Simulation summary

| Compound | Theory | Remark | Lattice vibrational entropy at 300 K [k_B per atom] | ZPE [meV per atom] |
|---|---|---|---|---|
| amorphous Al-Si-B-O-N (cation ratio Al:Si:B = 53:39:8, N/(N+O) = 0.34) | r2SCAN+rVV10 | a learned potential made the glass | 1.47 | 102 |